Calculated properties

At the PBEsol level, YAuGe (P63mc) shows a volume of the unit cell (Z = 2) of 121.7 Å³ and a volume per atom of 20.29 Å³.

At the PET-OMAD-S (machine-learned potential) level, CsRbLi2Br4 (Imm2) shows a unit-cell volume of 508.9 Å³ and a number of formula units Z of 2.

At the HSE06 level, Na2Nb4O11 (R-3c) shows a cell volume V (hexagonal axes, Z = 6) of 1216 Å³.

According to vdW-DF-C09, SrLa2 (P-3m1) has a unit-cell volume (Z = 1) of 115.7 Å³ and a volume per atom of 38.57 Å³.

At the MEAM (force field) level, rock-salt titanium nitride (Fm-3m) shows a cell volume V (8 atoms) of 76.33 Å³ and a volume per atom of 9.542 Å³.

According to PBEsol, AuAgS4 (P2/c) has a unit cell volume (Z = 2) of 235.7 Å³ and a volume per atom of 19.64 Å³.

According to BEEF-vdW, TiAuZnGa (P-1) has a unit-cell volume of 65.48 Å³, a number of formula units Z of 1 and a volume per atom of 16.37 Å³.

At the r2SCAN level, B19 MoRh shows a conventional cell volume of 58.12 Å³ and a number of atoms in the cell of 4.

At the r2SCAN level, Zr6FeIn5 (Immm) shows a cell volume of 509.5 Å³ and a number of formula units Z of 2.

At the r2SCAN level, RuB4 (ruthenium tetraboride) (Pmmn) shows a conventional cell volume (10 atoms) of 80.80 Å³.

At the r2SCAN level, Ba3SrCl4Br4 (I4mm) shows a unit cell volume of 828.2 Å³, a number of formula units Z of 2 and a volume per atom of 34.51 Å³.

According to r2SCAN, Zr5NbSn2 (P-4m2) has a conventional cell volume of 173.8 Å³ and a number of atoms in the cell of 8.

At the PBE level, CsBSe3 (P21/c) shows a volume of the unit cell (Z = 4) of 618.6 Å³ and a volume per atom of 30.93 Å³.

At the r2SCAN level, Li4SrAl2N4 (P21/c) shows a volume of the conventional unit cell of 466.8 Å³ and a number of atoms in the cell of 44.

According to r2SCAN, MgS2 (Pa-3) has a cell volume of 227.8 Å³, a number of atoms in the cell of 12 and a volume per atom of 18.99 Å³.

According to MACE-MPA-0 (machine-learned potential), Mg3Cu3As4 (P-43m) has a cell volume V (10 atoms) of 202.7 Å³.